Computed values

r2SCAN with HSE06 band edges run on SrGeO3 (P-1), Ge vacancy defect, Wyckoff 2i, x = 0.25, y = 0.79, z = 0.71, growth conditions giving the defect its lowest formation energy finished: defect formation energy of the +2 charge state for EF at the valence band edge = 1.94 eV, defect formation energy of the +1 charge state for EF at the valence band edge = 3.03 eV, defect formation energy of the 0 charge state for EF at the valence band edge = 4.63 eV, defect formation energy of the -1 charge state for EF at the valence band edge = 6.88 eV, defect formation energy of the -3 charge state for EF at the valence band edge = 13.65 eV, defect formation energy of the -4 charge state for EF at the valence band edge = 17.77 eV
r2SCAN run on BaRh2Ga (R-3m) finished: ⟨q_Bader⟩(Ba) = 1.25 e, ⟨q_Bader⟩(Rh) = -0.71 e, ⟨q_Bader⟩(Ga) = 0.17 e
r2SCAN+rVV10 shifted to the HSE06 gap run on C9H12LiNO3 (P-1) finished: 589 nm refractive index along an indicatrix axis inclined at 8° to b = 1.53, refractive index at 589 nm in a direction 28° from the a axis = 1.72, RI at 589 nm (26° from the c axis) = 1.76
r2SCAN shifted to the HSE06 gap + spin-orbit coupling run on SrBiCuS3 (Cmcm) finished: n(0) = 2.93, optical permittivity ε_opt = 8.56, n at 589 nm = 3.60, static electronic birefringence = 0.240, birefringence Δn at 589 nm = 0.768, direct-transition absorption onset at α = 1 × 10⁴ cm⁻¹ = 1.79 eV